- strontium fluoride (110) (Fm-3m)/zirconium molybdate (001) (C2/c) heterointerface: r²SCAN+rVV10 with HSE06 band edges barrier height for holes going from the film to the substrate -1.13 eV, barrier height for electrons going from the substrate to the film 3.61 eV
- lanthanum oxyorthosilicate (10-1) (P21/c)/magnesium tungstate (110) (P2/c) heterointerface: r²SCAN+rVV10 with HSE06 band edges barrier height for holes going from the film to the substrate 1.03 eV, barrier height for electrons going from the substrate to the film 2.46 eV
- I-42d ZnGeP2(110) on P-4m2 Ga2AsP(100) [zincblende (110)]: r²SCAN+rVV10 with HSE06 band edges barrier height for holes going from the film to the substrate -0.217 eV, barrier height for electrons going from the substrate to the film -0.109 eV
- bismuth oxyselenide (103) (I4/mmm)/Bi2GeTe4 (0001) (R-3m) heterointerface: r²SCAN+rVV10 with HSE06 band edges barrier height for holes going from the film to the substrate -0.306 eV, barrier height for electrons going from the substrate to the film 0.299 eV
- beryllium sulfide (110) (F-43m)/magnesium orthosilicate (010) (Pnma) heterointerface: r²SCAN+rVV10 with HSE06 band edges barrier height for holes going from the film to the substrate 2.16 eV, barrier height for electrons going from the substrate to the film -0.54 eV
- KPrO2 (0001) (R-3m)/lanthanum oxytelluride (101) (I4/mmm) heterointerface: r²SCAN+rVV10 with HSE06 band edges (remark: 4f levels left out) barrier height for holes going from the film to the substrate -2.44 eV, barrier height for electrons going from the substrate to the film -0.04 eV
- RuIn3 (101) (P42/mnm)/indium phosphide (110) (F-43m) heterointerface: r²SCAN+rVV10 with HSE06 band edges barrier height for holes going from the film to the substrate 0.580 eV, barrier height for electrons going from the substrate to the film -0.243 eV
- gallium phosphide (100) (F-43m)/aluminum phosphide (100) (F-43m) heterointerface, lattice match 2: r²SCAN+rVV10 with dielectric-dependent hybrid r²SCAN band edges barrier height for holes going from the film to the substrate 0.71 eV; vs experiment: the interface of AlP with GaP (zincblende): valence band offset = 0.55 eV (GaP's edge is the higher)
- Fm-3m ThO2(111) on P63/mmc InSe(0001): r²SCAN+rVV10 with HSE06 band edges barrier height for holes going from the film to the substrate -0.862 eV, barrier height for electrons going from the substrate to the film 4.05 eV
- P63/mmc Na3Sb(0001) on R-3c Al2O3(01-12), fit 2: r²SCAN+rVV10 with HSE06 band edges barrier height for holes going from the film to the substrate 4.19 eV, barrier height for electrons going from the substrate to the film -3.12 eV
- zirconium diselenide (0001) (P-3m1)/tungsten disulfide (0001) (P63/mmc) heterointerface: r²SCAN+rVV10 with HSE06 band edges barrier height for holes going from the film to the substrate -0.135 eV, barrier height for electrons going from the substrate to the film -0.794 eV
- I-42d MgGeAs2(100) on I-42d ZnGeAs2(100), fit 2: r²SCAN+rVV10 with HSE06 band edges (remark: not checked against measurements) barrier height for holes going from the film to the substrate -0.41 eV, barrier height for electrons going from the substrate to the film 0.08 eV
- zirconium dichloride (0001) (R3m)/silica (101) (P41212) heterointerface: r²SCAN+rVV10 with HSE06 band edges barrier height for holes going from the film to the substrate 4.33 eV, barrier height for electrons going from the substrate to the film -1.85 eV
- P-3m1 TiS2(0001) on Fd-3m ZnGa2O4(111): r²SCAN+rVV10 with HSE06 band edges barrier height for holes going from the film to the substrate 0.722 eV, barrier height for electrons going from the substrate to the film -3.08 eV
- germanium (110) (Fd-3m)/aluminum arsenide (110) (F-43m) heterointerface: r²SCAN+rVV10 with dielectric-dependent hybrid r²SCAN band edges barrier height for holes going from the film to the substrate 1.37 eV; vs experiment: the interface of Ge with AlAs: valence band offset = 0.95 eV (in size, amorphous Ge deposited on AlAs(110), photoemission)
- aluminum phosphide (111)A (F-43m)/gallium arsenide (111)B (F-43m) heterointerface, lattice match 3: r²SCAN+rVV10 (remark: not checked against measurements) barrier height for holes going from the film to the substrate -1.19 eV
- strontium pyroborate (101) (P21/c)/germanium dioxide (100) (P42/mnm) heterointerface: r²SCAN+rVV10 with HSE06 band edges barrier height for holes going from the film to the substrate 3.08 eV, barrier height for electrons going from the substrate to the film 5.50 eV
- zinc sulfide (110) (F-43m)/lutetium oxide (110) (Ia-3) heterointerface: r²SCAN+rVV10 with HSE06 band edges barrier height for holes going from the film to the substrate 1.90 eV, barrier height for electrons going from the substrate to the film -0.417 eV
- beryllium telluride (110) (F-43m)/silicon (110) (Fd-3m) heterointerface, lattice match 3: r²SCAN+rVV10 with HSE06 band edges barrier height for holes going from the film to the substrate -0.315 eV, barrier height for electrons going from the substrate to the film 0.953 eV
- P42/mnm MgF2(101) on I41/amd NbBO4(110): r²SCAN+rVV10 with HSE06 band edges barrier height for holes going from the film to the substrate -3.08 eV, barrier height for electrons going from the substrate to the film 2.25 eV
- Cm InGa3N4(010) [wurtzite (11-20)] on I-42d MgGeAs2(100): r²SCAN+rVV10 with HSE06 band edges barrier height for holes going from the film to the substrate -1.00 eV, barrier height for electrons going from the substrate to the film -0.33 eV
- Fm-3m Li2O(111) on Cmc21 SrBi2Ta2O9(110): r²SCAN+rVV10 with HSE06 band edges barrier height for holes going from the film to the substrate 0.86 eV, barrier height for electrons going from the substrate to the film 3.79 eV
- F-43m CdS(111)B on F-43m AlAs(111)A, fit 3: HSE06 hybrid DFT (remark: not checked against measurements) barrier height for holes going from the film to the substrate -0.83 eV, barrier height for electrons going from the substrate to the film -0.71 eV
- P42/mnm MgF2(100) on R-3 ZnSnF6(01-12), fit 2: r²SCAN+rVV10 with HSE06 band edges barrier height for holes going from the film to the substrate -0.220 eV, barrier height for electrons going from the substrate to the film 3.09 eV
- F-43m CdS(110) on I41/amd ScVO4(101): r²SCAN+rVV10 with HSE06 band edges barrier height for holes going from the film to the substrate 1.80 eV, barrier height for electrons going from the substrate to the film -0.23 eV
- SiGe (110) (F-43m)/zinc sulfide (110) (F-43m) heterointerface: r²SCAN+rVV10 with dielectric-dependent hybrid r²SCAN band edges (remark: not checked against measurements) barrier height for holes going from the film to the substrate 2.53 eV
- F-43m AlP(110) on P-4m2 AlGaAs2(100) [zincblende (110)], fit 3: r²SCAN+rVV10 with dielectric-dependent hybrid r²SCAN band edges (remark: this method missed its lab check) barrier height for holes going from the film to the substrate -0.95 eV, barrier height for electrons going from the substrate to the film -0.25 eV
- gallium fluoride (01-12) (R-3c)/aluminum fluoride (01-12) (R-3c) heterointerface: r²SCAN+rVV10 with HSE06 band edges barrier height for holes going from the film to the substrate -0.289 eV, barrier height for electrons going from the substrate to the film -3.27 eV
- zinc tin arsenide (110) (I-42d)/InGaAs2 (112) (P-4m2) [zincblende (110)] heterointerface, lattice match 2: HSE06 hybrid DFT (remark: not checked against measurements) barrier height for holes going from the film to the substrate 0.01 eV, barrier height for electrons going from the substrate to the film 0.09 eV
- Ba2ZrS4 (001) (I4/mmm)/alumina (01-12) (R-3c) heterointerface: r²SCAN+rVV10 with HSE06 band edges barrier height for holes going from the film to the substrate 2.21 eV, barrier height for electrons going from the substrate to the film -4.63 eV
- AlInP2 (112) (P-4m2) [zincblende (110)]/NaScO2 (0001) (R-3m) heterointerface: r²SCAN+rVV10 with HSE06 band edges barrier height for holes going from the film to the substrate -0.94 eV, barrier height for electrons going from the substrate to the film -4.54 eV
- RbAgO (101) (I4/mmm)/niobium pentoxide (100) (C2/c) heterointerface: r²SCAN+rVV10 with HSE06 band edges barrier height for holes going from the film to the substrate 3.18 eV, barrier height for electrons going from the substrate to the film 1.96 eV